Simulation summary

r²SCAN+rVV10 predicts that PbCl2-type BaBrCl (space group Pnma) has a band gap pressure coefficient of -161 meV/GPa, a calculated volume deformation potential of the band gap a_V of 3.49 eV, a calculated logarithmic volume derivative of the minimum direct bandgap of 2.76 eV and an incompressibility K of 21.7 GPa.

DFT (r2SCAN) gives Ca2LaAgF8 (space group I4/mmm) a band gap pressure coefficient of 7.9 meV/GPa, a calculated volume deformation potential of the band gap a_V of -0.65 eV, a calculated logarithmic volume derivative of the minimum direct bandgap of -1.01 eV and an incompressibility K of 82.1 GPa.

r²SCAN+rVV10 gives RbSn2Cl5 (space group I4/mcm) a band gap pressure coefficient of -87.7 meV/GPa, a calculated volume deformation potential of the band gap a_V of 1.46 eV, a calculated logarithmic volume derivative of the minimum direct bandgap of 0.94 eV and an incompressibility K of 16.6 GPa.

r²SCAN+rVV10 gives tetragonal Ga2SbTe4 (space group P4/nnc, #126) a band gap pressure coefficient of -85.0 meV/GPa, a calculated volume deformation potential of the band gap a_V of 1.87 eV, a calculated logarithmic volume derivative of the minimum direct bandgap of 1.98 eV and an incompressibility K of 22.0 GPa.

r²SCAN+U gives cubic Sn4Mn3CaO12 (space group Im-3, #204) a band gap pressure coefficient of 22.9 meV/GPa, a calculated volume deformation potential of the band gap a_V of -4.26 eV, a calculated logarithmic volume derivative of the minimum direct bandgap of -4.23 eV, a d ln μ/d ln V of the magnetic moment μ of 0.03 and an incompressibility K of 186 GPa.

DFT (r2SCAN) predicts that orthorhombic InLa3O6 (space group Cmc21, #36) has a band gap pressure coefficient of 8.5 meV/GPa, a calculated volume deformation potential of the band gap a_V of -1.01 eV, a calculated logarithmic volume derivative of the minimum direct bandgap of -1.79 eV and an incompressibility K of 119 GPa.

r²SCAN+rVV10 gives 3R-TaSe2 a band gap pressure coefficient of -16.3 meV/GPa, a calculated volume deformation potential of the band gap a_V of 0.59 eV, a calculated logarithmic volume derivative of the minimum direct bandgap of 0.38 eV, a d ln μ/d ln V of the magnetic moment μ of 0.61 and an incompressibility K of 36.0 GPa. Measurements on TaSe2 (phase not stated) find a bulk modulus of 44 GPa.

DFT (r2SCAN) predicts that tetragonal In2ZnS4 (space group I-42m, #121) has a band gap pressure coefficient of 50.6 meV/GPa, a calculated volume deformation potential of the band gap a_V of -1.99 eV, a calculated logarithmic volume derivative of the minimum direct bandgap of -1.99 eV and an incompressibility K of 39.4 GPa.

r²SCAN+U+rVV10 gives cubic MoCs2Cl6 (space group Fm-3m, #225) a band gap pressure coefficient of -71.3 meV/GPa, a calculated volume deformation potential of the band gap a_V of 1.14 eV, a calculated logarithmic volume derivative of the minimum direct bandgap of 0.58 eV, a d ln μ/d ln V of the magnetic moment μ of 0.02 and an incompressibility K of 16.0 GPa.

DFT (r2SCAN) predicts that monoclinic K3Rh(C2O4)2Cl2·4H2O (space group C2/m, #12) has a band gap pressure coefficient of 11.6 meV/GPa, a calculated volume deformation potential of the band gap a_V of -0.27 eV, a calculated logarithmic volume derivative of the minimum direct bandgap of -0.22 eV and an incompressibility K of 23.0 GPa.

DFT (r2SCAN) gives AgTeO4 (space group Cccm) a band gap pressure coefficient of 9.8 meV/GPa, a calculated volume deformation potential of the band gap a_V of -0.72 eV, a calculated logarithmic volume derivative of the minimum direct bandgap of -0.94 eV, a d ln μ/d ln V of the magnetic moment μ of -0.09 and an incompressibility K of 73.7 GPa.

r²SCAN+U predicts that monoclinic Ni3Sr2F10 (space group C2/m, #12) has a band gap pressure coefficient of 12.4 meV/GPa, a calculated volume deformation potential of the band gap a_V of -1.05 eV, a calculated logarithmic volume derivative of the minimum direct bandgap of -0.76 eV, a d ln μ/d ln V of the magnetic moment μ of 0.01 and an incompressibility K of 84.5 GPa.